Simulation summary

| crystal | symmetry | theory | remark | result |
|---|---|---|---|---|
| hexagonal NbSeTe | P6_3mc | PBE+D3(BJ) | - | unit cell volume (6 atoms) 140.0 Å³ |
| orthorhombic BaZnF5 | Immm | DFT (r2SCAN) | - | unit cell volume (Z = 2) 250.6 Å³ |
| orthorhombic Mg3Zn2O5 | Immm | PET-OMAD-S (machine-learned potential) | - | unit cell volume (20 atoms) 190.2 Å³; volume per atom 9.510 Å³ |
| ceria (CeO2) | - | DFT (r2SCAN) | - | unit cell volume 160.5 Å³; number of formula units Z 4 |
| trigonal HgS | P3_221 | DFT (PBE) | doubtful | unit cell volume (Z = 3) 168.3 Å³ |
| rhombohedral TiTaC2 | R-3m | DFT (r2SCAN) | - | unit cell volume (hexagonal axes) 127.7 Å³; number of atoms in the cell 12; volume per atom 10.64 Å³ |
| monoclinic La2ScYO6 | P2_1/c | MACE-MPA-0 (machine-learned potential) | - | unit cell volume (20 atoms) 290.2 Å³; volume per atom 14.51 Å³ |
| MnP-type PdSi | Pnma | PET-OMat-S (machine-learned potential) | - | unit cell volume 120.4 Å³; number of formula units Z 4 |
| tetragonal LaYMg2Cd4 | P4/mmm | DFT (PBEsol) | - | unit cell volume 188.0 Å³; number of formula units Z 1 |
| orthorhombic La6SnPb2 | Amm2 | DFT (PBEsol) | - | unit cell volume (Z = 2) 585.5 Å³; volume per atom 32.53 Å³ |
| orthorhombic Ba2Zn3Ga | Pmm2 | DFT (r2SCAN) | doubtful: it relaxed to a cell whose proportions differ from the given one's by over 8% | unit cell volume (6 atoms) 171.8 Å³; volume per atom 28.64 Å³ |
| tetragonal Sc3Pd2Ni | P4/mmm | optB88-vdW | - | unit cell volume (6 atoms) 103.1 Å³; volume per atom 17.18 Å³ |